When fluorite-type PtAl2 [Fm-3m, no. 225] (+1.6% biaxial strain parallel to (110)) is calculated with DFT-PBEsol, the resistivity at 300 K is 7.1 μΩ cm.
When TaMoN2 [Pmm2, no. 25] is calculated with DFT-PBEsol, the resistivity at 300 K is 20.4 μΩ cm.
When TiCu2P2 [P-3m1] is calculated with DFT-r2SCAN, the resistivity at 300 K is 30.3 μΩ cm.
We ran DFT-PBEsol on RuCu [P-6m2, no. 187] and found that its resistivity at 300 K is 14.9 μΩ cm.
When Be [P63/mmc, no. 194] is calculated with DFT-r2SCAN, the resistivity at 300 K is 3.2 μΩ cm. As measured, Be (P63/mmc) has a resistivity of 4 μΩ cm (α hcp, 293 K).
When fcc Ca [Fm-3m] (at 2 GPa) is calculated with DFT-r2SCAN, the resistivity at 300 K is 8.4 μΩ cm. Measurements on Ca (Fm-3m) at ambient pressure find a resistivity of 3.45 μΩ cm (298 K).
When BaLi [Pm-3m, no. 221] is calculated with DFT-r2SCAN, the resistivity at 300 K is 35.2 μΩ cm.
We ran DFT-r2SCAN on LaPtGe2 [Cmcm, no. 63] and found that its resistivity at 300 K is 29.6 μΩ cm.